formula; space group; method; enthalpy of formation [eV per atom]
orthorhombic Fe4O5; Cmcm, No. 63; HSE06 hybrid DFT; -1.6